Simulation summary

Calculations on SrVF<sub>7</sub> [P2<sub>1</sub>/m] with r2SCAN meta-GGA yield an elastic modulus c<sub>11</sub> of 82.4 GPa, an elastic modulus c<sub>12</sub> of 34.9 GPa, an elastic modulus c<sub>13</sub> of 34.2 GPa, an elastic modulus c<sub>22</sub> of 105 GPa, an elastic modulus c<sub>23</sub> of 44.7 GPa and an elastic modulus c<sub>33</sub> of 107 GPa.
With r2SCAN meta-GGA, we obtain for BaCuZnAl [R3m] an elastic modulus c<sub>11</sub> of 118 GPa, an elastic modulus c<sub>12</sub> of 34.3 GPa, an elastic modulus c<sub>13</sub> of 15.8 GPa, an elastic modulus c<sub>33</sub> of 84.5 GPa, an elastic modulus c<sub>44</sub> of 8.3 GPa and an elastic modulus c<sub>14</sub> of -2.3 GPa.
Calculations on Cu<sub>3</sub>OF<sub>5</sub> [P-1] with r2SCAN meta-GGA yield an elastic modulus c<sub>45</sub> of 6.0 GPa, an elastic modulus c<sub>46</sub> of 5.5 GPa and an elastic modulus c<sub>56</sub> of 13.1 GPa.
Calculations on wurtsalt ZnZrN2 [P3m1] with r2SCAN meta-GGA yield an elastic modulus c<sub>11</sub> of 364 GPa, an elastic modulus c<sub>12</sub> of 137 GPa, an elastic modulus c<sub>13</sub> of 93.7 GPa, an elastic modulus c<sub>33</sub> of 361 GPa, an elastic modulus c<sub>44</sub> of 55.5 GPa and an elastic modulus c<sub>14</sub> of 5.8 GPa.
Calculations on La<sub>3</sub>GaSi [P2<sub>1</sub>/m] with r2SCAN meta-GGA yield an elastic modulus c<sub>44</sub> of 37.9 GPa, an elastic modulus c<sub>55</sub> of 26.3 GPa, an elastic modulus c<sub>66</sub> of 46.3 GPa, an elastic modulus c<sub>15</sub> of 0.1 GPa, an elastic modulus c<sub>25</sub> of -2.4 GPa and an elastic modulus c<sub>35</sub> of -0.2 GPa.
Calculations on ordered CaCuSb<sub>0.5</sub>As<sub>0.5</sub> [P-6m2] with r2SCAN meta-GGA yield an elastic modulus c<sub>11</sub> of 158 GPa, an elastic modulus c<sub>12</sub> of 50.9 GPa, an elastic modulus c<sub>13</sub> of 28.2 GPa, an elastic modulus c<sub>33</sub> of 80.0 GPa and an elastic modulus c<sub>44</sub> of 33.6 GPa.
Calculations on CaZr<sub>4</sub>N<sub>6</sub> [Cmcm] with r2SCAN meta-GGA yield an elastic modulus c<sub>11</sub> of 436 GPa, an elastic modulus c<sub>12</sub> of 84.1 GPa, an elastic modulus c<sub>13</sub> of 94.8 GPa, an elastic modulus c<sub>22</sub> of 395 GPa, an elastic modulus c<sub>23</sub> of 124 GPa and an elastic modulus c<sub>33</sub> of 265 GPa.
With r2SCAN meta-GGA, we obtain for Tb<sub>2</sub>Cr<sub>2</sub>C<sub>3</sub> [C2/m] an elastic modulus c<sub>11</sub> of 252 GPa, an elastic modulus c<sub>12</sub> of 95.7 GPa, an elastic modulus c<sub>13</sub> of 103 GPa, an elastic modulus c<sub>22</sub> of 248 GPa, an elastic modulus c<sub>23</sub> of 107 GPa and an elastic modulus c<sub>33</sub> of 283 GPa.